According to r2SCAN+rVV10, a hexagonal WC(10-11)/orthorhombic Rb2PtS2(011) junction has a shortest distance across of 2.52 Å and an interface dipole of 2.74 eV.

According to r2SCAN+rVV10, I41md NbAs(001) on P63/mmc SrIn2P2(0001) has a shortest distance across of 2.88 Å.

According to r2SCAN+rVV10, Fm-3m TiN(100) on P63/mmc InSe(0001) has a shortest distance across of 3.01 Å and an interface dipole of -1.33 eV.

According to r2SCAN+rVV10, Im-3m W(111) on F-43m AlSb(111)B, fit 3 has a shortest distance across of 2.63 Å and an interface dipole of -1.03 eV.

At the r2SCAN+rVV10 level, P63/mmc Lu(10-10) on R-3c IrF3(01-12) shows a shortest distance across of 2.02 Å and an interface dipole of -3.86 eV.

According to r2SCAN+rVV10, Fm-3m Pd(111) on P63/mmc MoSe2(0001) has a shortest distance across of 2.48 Å and an interface dipole of 0.43 eV.

According to r2SCAN+rVV10, P6/mmm YSi2(10-10) on Pa-3 RuS2(100) has a shortest distance across of 2.17 Å and an interface dipole of 0.19 eV.

According to r2SCAN+rVV10, a 1T'-MoTe2(001)/cubic Cs2PbCl6(111) junction has a shortest distance across of 3.61 Å and an interface dipole of -0.819 eV.

According to r2SCAN+rVV10, a rhombohedral Sb(01-15)/rhombohedral GaF3(0001) junction has a shortest distance across of 2.58 Å and an interface dipole of -3.47 eV.

According to r2SCAN+rVV10, a C15 ZrW2(100)/tetragonal NaMgAs(001) junction has a shortest distance across of 2.70 Å and an interface dipole of 2.55 eV.

According to r2SCAN+rVV10, P-6m2 MoP(10-10) on Ia-3 Ho2O3(100) has a shortest distance across of 1.59 Å and an interface dipole of 1.31 eV.

At the r2SCAN+rVV10 level, a tetragonal NbAs(101)/hexagonal AlN(10-10) junction shows a shortest distance across of 1.95 Å and an interface dipole of 0.621 eV.

At the r2SCAN+rVV10 level, Ima2 Ca2Al2O5(010) on P41212 SiO2(001) shows a shortest distance across of 1.60 Å.

At the r2SCAN+rVV10 level, a tetragonal TiH2(112)/cubic SiGe(110) junction shows a shortest distance across of 2.48 Å and an interface dipole of -1.85 eV.

At the r2SCAN+rVV10 level, a hexagonal NbN(10-12)/rock-salt NiO(100) junction shows a shortest distance across of 2.03 Å and an interface dipole of 0.0167 eV.

At the r2SCAN+rVV10 level, P42/mnm IrO2(100) on Pnma YCrO3(100), fit 2 shows a shortest distance across of 1.94 Å and an interface dipole of 1.59 eV.

At the r2SCAN+rVV10 level, a hexagonal AuSn(10-11)/zinc-blende ZnTe(100) junction shows a shortest distance across of 2.56 Å.

According to r2SCAN+rVV10, a body-centered tetragonal In(110)/monoclinic ScTaO4(11-1) junction has a shortest distance across of 2.33 Å and an interface dipole of 0.0490 eV.

At the r2SCAN+rVV10 level, a rhombohedral LaCuO3(01-12)/monoclinic InGa3N4(010) [wurtzite (11-20)] junction shows a shortest distance across of 1.86 Å and an interface dipole of 0.81 eV.

At the r2SCAN+rVV10 level, a tetragonal ZrO2(001)/SiO2(001) (P41212) junction shows a shortest distance across of 1.64 Å and an interface dipole of -1.55 eV.

According to r2SCAN+rVV10, a cubic CoAl(100)/pyrite CoS2(100) junction has a shortest distance across of 2.11 Å and a contact potential of -0.34 eV.

According to r2SCAN+rVV10, a cubic HoTe(100)/hexagonal CrSi2(10-10) junction has a shortest distance across of 2.56 Å.

At the r2SCAN+rVV10 level, a CrB-type TaB(010)/cubic NbRuSb(110) junction shows a shortest distance across of 2.53 Å and an interface dipole of 0.449 eV.

According to r2SCAN+rVV10, a tetragonal Nb3B2(100)/X1-La2SiO5(010) junction has a shortest distance across of 2.12 Å and an interface dipole of 1.64 eV.